DFT results

r2SCAN meta-GGA gives hexagonal ordered Sc₂CTe₀.₅Se₀.₅ (P6̄m2) (remark: metallic, and in good metals electrons carry most of the heat) a K/G of 1.50, a longitudinal acoustic velocity of 6.64 km s⁻¹, a transverse elastic wave velocity vt of 3.95 km s⁻¹, a Debye-averaged speed of sound of 4.37 km s⁻¹, a Debye temperature θD of 503 K and a theoretical minimum κL of 1.2 W/(m K). r2SCAN meta-GGA predicts that HfGa (I41/amd) (remark: metallic, and in good metals electrons carry most of the heat) has a K/G of 1.53, a longitudinal acoustic velocity of 4.73 km s⁻¹, a transverse elastic wave velocity vt of 2.79 km s⁻¹, a Debye-averaged speed of sound of 3.09 km s⁻¹, a Debye temperature θD of 349 K and a theoretical minimum κL of 0.82 W/(m K). r2SCAN meta-GGA gives tetragonal SnGa₂Pd₇ (I4/mmm) (remark: metallic, and in good metals electrons carry most of the heat) a K/G of 3.35, a longitudinal acoustic velocity of 4.57 km s⁻¹, a transverse elastic wave velocity vt of 2.11 km s⁻¹, a Debye-averaged speed of sound of 2.38 km s⁻¹, a Debye temperature θD of 280 K and a theoretical minimum κL of 0.77 W/(m K). r2SCAN meta-GGA predicts that NiSbF (Pmn21) (remark: metallic, and in good metals electrons carry most of the heat) has a K/G of 2.27, a longitudinal acoustic velocity of 3.76 km s⁻¹, a transverse elastic wave velocity vt of 1.98 km s⁻¹, a Debye-averaged speed of sound of 2.22 km s⁻¹, a Debye temperature θD of 257 K and a theoretical minimum κL of 0.65 W/(m K). r2SCAN+rVV10 gives triclinic C₁₀H₁₃NOS (P1̄) a K/G of 2.20, a longitudinal acoustic velocity of 3.66 km s⁻¹, a transverse elastic wave velocity vt of 1.95 km s⁻¹, a Debye-averaged speed of sound of 2.17 km s⁻¹, a Debye temperature θD of 308 K and a theoretical minimum κL of 0.95 W/(m K). r2SCAN meta-GGA predicts that melilite-type Be₂Y₂GeO₇ has a K/G of 1.87, a longitudinal acoustic velocity of 7.65 km s⁻¹, a transverse elastic wave velocity vt of 4.27 km s⁻¹, a Debye-averaged speed of sound of 4.76 km s⁻¹, a Debye temperature θD of 639 K and a theoretical minimum κL of 1.8 W/(m K). r2SCAN meta-GGA predicts that Y3Pd7Si4 (C2/m) (remark: metallic, and in good metals electrons carry most of the heat) has a K/G of 2.32, a longitudinal acoustic velocity of 5.26 km s⁻¹, a transverse elastic wave velocity vt of 2.75 km s⁻¹, a Debye-averaged speed of sound of 3.08 km s⁻¹, a Debye temperature θD of 356 K and a theoretical minimum κL of 0.90 W/(m K). r2SCAN meta-GGA gives triclinic CuPbAsO₄ (P1̄) a K/G of 1.79, a longitudinal acoustic velocity of 2.97 km s⁻¹, a transverse elastic wave velocity vt of 1.68 km s⁻¹, a Debye-averaged speed of sound of 1.87 km s⁻¹, a Debye temperature θD of 224 K and a theoretical minimum κL of 0.57 W/(m K). r2SCAN meta-GGA predicts that Y3Si2O6Cl5 (C2/m) has a K/G of 1.98, a longitudinal acoustic velocity of 5.59 km s⁻¹, a transverse elastic wave velocity vt of 3.07 km s⁻¹, a Debye-averaged speed of sound of 3.42 km s⁻¹, a Debye temperature θD of 379 K and a theoretical minimum κL of 0.90 W/(m K). r2SCAN meta-GGA predicts that hexagonal AlCuGd (P6̄2m) (remark: metallic, and in good metals electrons carry most of the heat) has a K/G of 1.77, a longitudinal acoustic velocity of 4.58 km s⁻¹, a transverse elastic wave velocity vt of 2.60 km s⁻¹, a Debye-averaged speed of sound of 2.89 km s⁻¹, a Debye temperature θD of 321 K and a theoretical minimum κL of 0.76 W/(m K). r2SCAN meta-GGA predicts that orthorhombic Ga₃AuSc₂ (Pmm2) (remark: metallic, and in good metals electrons carry most of the heat) has a K/G of 1.72, a longitudinal acoustic velocity of 4.80 km s⁻¹, a transverse elastic wave velocity vt of 2.75 km s⁻¹, a Debye-averaged speed of sound of 3.05 km s⁻¹, a Debye temperature θD of 347 K and a theoretical minimum κL of 0.84 W/(m K). r2SCAN meta-GGA gives La4CuAu3 (Pmm2) (remark: metallic, and in good metals electrons carry most of the heat) a K/G of 4.28, a longitudinal acoustic velocity of 3.04 km s⁻¹, a transverse elastic wave velocity vt of 1.28 km s⁻¹, a Debye-averaged speed of sound of 1.45 km s⁻¹, a Debye temperature θD of 144 K and a theoretical minimum κL of 0.35 W/(m K). r2SCAN meta-GGA predicts that tetragonal Al₃Fe₄Si (P4/mmm) (remark: metallic, and in good metals electrons carry most of the heat) has a K/G of 1.54, a longitudinal acoustic velocity of 7.30 km s⁻¹, a transverse elastic wave velocity vt of 4.31 km s⁻¹, a Debye-averaged speed of sound of 4.77 km s⁻¹, a Debye temperature θD of 623 K and a theoretical minimum κL of 1.7 W/(m K). r2SCAN meta-GGA gives rhombohedral Al₂Au₄AgMn (R3̄m) (remark: metallic, and in good metals electrons carry most of the heat) a K/G of 6.90, a longitudinal acoustic velocity of 3.51 km s⁻¹, a transverse elastic wave velocity vt of 1.22 km s⁻¹, a Debye-averaged speed of sound of 1.39 km s⁻¹, a Debye temperature θD of 163 K and a theoretical minimum κL of 0.51 W/(m K). r2SCAN meta-GGA predicts that cubic Os₄NdAs₁₂ (Im3̄) (remark: metallic, and in good metals electrons carry most of the heat) has a K/G of 1.63, a longitudinal acoustic velocity of 5.25 km s⁻¹, a transverse elastic wave velocity vt of 3.05 km s⁻¹, a Debye-averaged speed of sound of 3.38 km s⁻¹, a Debye temperature θD of 381 K and a theoretical minimum κL of 0.90 W/(m K). When Os4NdAs12 (Im-3) is measured, the Debye temperature is 350 K (filled skutterudite, single crystal, calorimetric, from fit with additional Einstein term, specific heat). r2SCAN+rVV10 gives triclinic C₁₈H₁₄N₄O₂ (P1̄) a K/G of 1.82, a longitudinal acoustic velocity of 3.90 km s⁻¹, a transverse elastic wave velocity vt of 2.20 km s⁻¹, a Debye-averaged speed of sound of 2.44 km s⁻¹, a Debye temperature θD of 348 K and a theoretical minimum κL of 1.1 W/(m K). r2SCAN meta-GGA predicts that tetragonal Mn₃CrV₄ (P4/mmm) (remark: metallic, and in good metals electrons carry most of the heat) has a K/G of 1.17, a longitudinal acoustic velocity of 5.61 km s⁻¹, a transverse elastic wave velocity vt of 3.54 km s⁻¹, a Debye-averaged speed of sound of 3.90 km s⁻¹, a Debye temperature θD of 495 K and a theoretical minimum κL of 1.3 W/(m K). r2SCAN meta-GGA gives tetragonal Ta₂CN (P4/mmm) (remark: metallic, and in good metals electrons carry most of the heat) a K/G of 1.83, a longitudinal acoustic velocity of 6.36 km s⁻¹, a transverse elastic wave velocity vt of 3.57 km s⁻¹, a Debye-averaged speed of sound of 3.98 km s⁻¹, a Debye temperature θD of 535 K and a theoretical minimum κL of 1.5 W/(m K). r2SCAN meta-GGA gives orthorhombic Ga₄Ni₂HfSc (Amm2) (remark: metallic, and in good metals electrons carry most of the heat) a K/G of 1.68, a longitudinal acoustic velocity of 5.36 km s⁻¹, a transverse elastic wave velocity vt of 3.09 km s⁻¹, a Debye-averaged speed of sound of 3.43 km s⁻¹, a Debye temperature θD of 413 K and a theoretical minimum κL of 1.1 W/(m K). r2SCAN meta-GGA gives zinc-blende MnS a K/G of 3.31, a longitudinal acoustic velocity of 4.97 km s⁻¹, a transverse elastic wave velocity vt of 2.31 km s⁻¹, a Debye-averaged speed of sound of 2.60 km s⁻¹, a Debye temperature θD of 279 K and a theoretical minimum κL of 0.70 W/(m K). Experimentally, MnS (Fm-3m) has a Debye temperature of 299 K (diffraction, divalent-ion scattering factors, X-ray Debye-Waller factors). r2SCAN meta-GGA gives CuCo5S8 (F-43m) (remark: metallic, and in good metals electrons carry most of the heat) a K/G of 2.05, a longitudinal acoustic velocity of 6.27 km s⁻¹, a transverse elastic wave velocity vt of 3.41 km s⁻¹, a Debye-averaged speed of sound of 3.80 km s⁻¹, a Debye temperature θD of 459 K and a theoretical minimum κL of 1.2 W/(m K). r2SCAN+rVV10 predicts that monoclinic AlPS₄ (P2₁/c) has a K/G of 1.86, a longitudinal acoustic velocity of 3.59 km s⁻¹, a transverse elastic wave velocity vt of 2.01 km s⁻¹, a Debye-averaged speed of sound of 2.23 km s⁻¹, a Debye temperature θD of 234 K and a theoretical minimum κL of 0.52 W/(m K). r2SCAN meta-GGA gives hexagonal Cr₂As (P6̄2m) (remark: metallic, and in good metals electrons carry most of the heat) a K/G of 1.73, a longitudinal acoustic velocity of 4.98 km s⁻¹, a transverse elastic wave velocity vt of 2.84 km s⁻¹, a Debye-averaged speed of sound of 3.16 km s⁻¹, a Debye temperature θD of 379 K and a theoretical minimum κL of 0.96 W/(m K). r2SCAN meta-GGA gives Sc6Mg5Ge (Cmmm) (remark: metallic, and in good metals electrons carry most of the heat) a K/G of 1.77, a longitudinal acoustic velocity of 5.83 km s⁻¹, a transverse elastic wave velocity vt of 3.31 km s⁻¹, a Debye-averaged speed of sound of 3.68 km s⁻¹, a Debye temperature θD of 390 K and a theoretical minimum κL of 0.88 W/(m K).